| crystal | space group | theory | result |
|---|---|---|---|
| IrMnSnTi | F-43m | SCAN | volume of the conventional unit cell (Z = 4) 234.7 Å³ |
| KNa2OPS3 | Cm | SevenNet-l3i5 (machine-learned potential) | volume of the conventional unit cell 365.5 Å³; number of formula units Z 2 |